Calculated properties

With r2SCAN with spin–orbit coupling, we obtain for perovskite calcium zirconium sulfide (space group Pnma, no. 62) a undoped Seebeck coefficient (a, 900 K) of -550 μV/K and a undoped Seebeck coefficient (c, 900 K) of -310 μV/K.

With HSE06 with spin–orbit coupling, we obtain for Zr3Al4C6 (space group R-3m, no. 166) a undoped Seebeck coefficient (a, 300 K) of -1 μV/K, a undoped Seebeck coefficient (a, 600 K) of -1 μV/K, a undoped Seebeck coefficient (a, 900 K) of -1 μV/K and a undoped Seebeck coefficient (c, 600 K) of -12 μV/K.

Calculations on chalcopyrite cadmium germanium arsenide with HSE06 with spin–orbit coupling yield a undoped Seebeck coefficient (a, 300 K) of -687 μV/K, a undoped Seebeck coefficient (a, 600 K) of -337 μV/K, a undoped Seebeck coefficient (a, 900 K) of -220 μV/K, a undoped Seebeck coefficient (c, 300 K) of -416 μV/K, a undoped Seebeck coefficient (c, 600 K) of -308 μV/K and a undoped Seebeck coefficient (c, 900 K) of -220 μV/K.

Calculations on α-mercurous molybdate (space group C2/c, no. 15) with r2SCAN with spin–orbit coupling yield a undoped Seebeck coefficient (best conducting, 900 K) of -805 μV/K, a undoped Seebeck coefficient (second, 900 K) of 699 μV/K and a undoped Seebeck coefficient (third, 900 K) of 132 μV/K.

With HSE06 with spin–orbit coupling, we obtain for Bi2S3 (bismuth sulfide) (space group R-3c, no. 167) a undoped Seebeck coefficient (600 K) of 378 μV/K and a undoped Seebeck coefficient (900 K) of 249 μV/K.